Simulation summary

Formula  Symmetry  Functional  Direct absorption edge (α = 1 μm⁻¹) [eV]  Calculated offset of the absorption onset above the band gap [eV]  Direct absorption edge (α = 10 μm⁻¹) [eV]  Direct-transition absorption coefficient α(589 nm) [per μm]  Maximum theoretical PV efficiency for a 0.5-micrometer-thick absorber (direct absorption only) [%]
LiPbAcS3  P21/m  r2SCAN+rVV10 shifted to the HSE06 gap  3.17  0.45  3.65  0.00  3.4
C6H8N2O  P21/c, monoclinic  r2SCAN+rVV10 shifted to the HSE06 gap  4.34  0.07  4.46  0.00  0.0